DFT results

Formula	Symmetry	Functional	Volume of the unit cell [Å³]	Number of atoms in the cell
CaBe2As2	P-3m1	DFT (PBEsol)	86.83	5